Calculated properties

r²SCAN gives CuZnW2O8 in P1 (at 300 K) a median group velocity of heat-carrying phonons along the direction of highest thermal conductivity of 2.3 km s⁻¹ and a τ_median of heat carriers along the axis of largest κ of 8.4 ps. r2SCAN+U gives In2MoSbO8 in Cmmm (calculated at 300 K) a v_median of heat carriers along the axis of smallest κ of 2.8 km s⁻¹ and a median relaxation time of heat-carrying phonons along the lowest-κ direction of 13 ps. r2SCAN+rVV10 predicts that cesium palladium sulfide (Cs2Pd3S4) in Fmmm (calculated at 300 K) has a median group velocity of heat-carrying phonons along the direction of highest thermal conductivity of 1.4 km s⁻¹ and a τ_median of heat carriers along the axis of largest κ of 8.3 ps. r²SCAN predicts that ZnTeO4 in C2/c (calculated at 600 K) has a v_median of heat carriers along the axis of smallest κ of 1.8 km s⁻¹ and a median relaxation time of heat-carrying phonons along the lowest-κ direction of 3.9 ps. r²SCAN predicts that Zn4B6O12S in I-43m (calculated at 600 K) has a median group velocity vg of the heat carriers of 4.2 km s⁻¹. r²SCAN predicts that potassium arsenite (KAsO2) in Pbcm (calculated at 300 K) has a median group velocity of heat-carrying phonons along the direction of highest thermal conductivity of 2.6 km s⁻¹ and a τ_median of heat carriers along the axis of largest κ of 3.3 ps. r2SCAN+rVV10 gives scandium iodide (ScI3) in R-3 (calculated at 300 K) a v_median of heat carriers along the axis of smallest κ of 1.0 km s⁻¹ and a median relaxation time of heat-carrying phonons along the lowest-κ direction of 16 ps. r²SCAN predicts that LiBeBO3 in P-1 (calculated at 600 K) has a median group velocity of heat-carrying phonons along the direction of highest thermal conductivity of 3.6 km s⁻¹ and a τ_median of heat carriers along the axis of largest κ of 3.9 ps.